DFT (r2SCAN) run on strontium palladium phosphide (SrPdP) [P6_3/mmc], (10-10) surface, terminated by half a layer of Sr over PdP finished: workfunction = 2.52 eV
DFT (r2SCAN) run on Sc2RhB6 [Pbam], (010) surface, ending in Sc over B finished: workfunction = 4.31 eV
DFT (r2SCAN) run on calcium palladium gallium silicide (Ca2Pd3GaSi4) [P-4m2], (001) surface, terminated by Ca over Si finished: workfunction = 2.43 eV
r2SCAN+rVV10 run on Ni-Ag-Al compound Ni4AgAl5 [P4/mmm], (110) surface, 8.1 Å thick finished: workfunction = 4.78 eV
DFT (r2SCAN) run on rhenium nitride (Re2N) [P6_3/mmc], (10-11) surface, terminated by Re over Re finished: workfunction = 5.17 eV
TASK run on Co-In compound CoIn2 [I4/mcm], (101) surface, 6.3 Å thick (remark: doubtful) finished: workfunction = 3.93 eV
BLYP run on Ta5RhPt4 [P4/mmm], (101) surface, 11.1 Å film finished: workfunction = 4.27 eV
DFT (r2SCAN) run on Pt-Pb compound PtPb [P6_3/mmc], (10-11) surface, terminated by Pt over Pb finished: workfunction = 4.59 eV